Q: What does DFT-r2SCAN give for YCr2ZrO6(101) [P21]?
A: The γ_surf is 1.1 J/m^2.

Q: What does DFT-r2SCAN give for LaMgNiSn2(100) [P4/nmm] (LaMgNiSn2-terminated, with LaMgNiSn2 beneath)?
A: The γ_surf is 1.1 J/m^2.